r2SCAN+U gives PaV3O6 [R3] a first-neighbor distance r(V–O) of 2.06 angstrom and a first-neighbor distance r(Pa–O) of 2.17 angstrom.
r²SCAN gives Ca$_{4}$SeS$_{3}$ [P4/mmm] a first-neighbor distance r(Ca–S) of 2.82 angstrom and a first-neighbor distance r(Ca–Se) of 2.88 angstrom.